DFT results

C18H20CuN6O10 in P-1 | r2SCAN+rVV10 | volume per atom: 9.5 Å³/atom
Hg3Se4Zn in Amm2, at 2 GPa | DFT-LDA | volume per atom: 25.6 Å³/atom
Ag15Ba16HPSb15 in Cm | HSEsol | volume per atom: 30.2 Å³/atom
AgAuHfZn in F-43m | PET-OMat-S (machine-learned potential) | volume per atom: 17.7 Å³/atom
GeNi2O4 in Fd-3m, +2% biaxial strain in the (001) plane | PBEsol0 | volume per atom: 9.9 Å³/atom
FeLi6O6 in R-3 | r2SCAN+U | volume per atom: 8.8 Å³/atom
SbSiTe4 in P6_3/mmc | r2SCAN+rVV10 | volume per atom: 29.7 Å³/atom
Hf4TiW in Amm2 | N12 | volume per atom: 19.7 Å³/atom